First-principles data

Formula, Space group, Method, Remark, Result
MoWSi2C4, P3m1, HISS, -, volume of the conventional unit cell 89.80 Å³; number of formula units Z 1
Sr5V3O12F (strontium vanadate fluoride), P6_3/m, HSE06, -, cell volume V 648.5 Å³; number of atoms in the cell 42
CeNi4Zn8, I4/mmm, r2SCAN, -, unit cell volume (Z = 2) 364.5 Å³
Cr3PtN, Pm-3m, revTPSS, not the ground state; doubtful, cell volume (Z = 1) 54.87 Å³
Cu2In3Ga3P4S4, I222, r2SCAN, -, unit cell volume 682.3 Å³; number of atoms in the cell 32
IrZn15, P-6m2, revTPSS, -, unit-cell volume 217.1 Å³; number of formula units Z 1
ordered ZrTe0.25S0.25Se1.5, Pm, r²SCAN+D3(BJ), -, cell volume V (12 atoms) 316.2 Å³
Y6ScIn2, C2/m, r2SCAN, -, unit-cell volume (18 atoms) 529.4 Å³
Ti2NbHgB4, P-6m2, r2SCAN, -, cell volume V (8 atoms) 91.20 Å³
LiGe3SbTe5, R3m, r²SCAN+rVV10, -, unit cell volume (hexagonal axes) 820.5 Å³; number of atoms in the cell 30
RaCu2ThSe4, C2/m, r²SCAN+rVV10, -, unit cell volume (16 atoms) 427.5 Å³
RbAgBr2, R-3m, HSE06, -, "cell volume (hexagonal axes, 12 atoms) 383.9 Å³"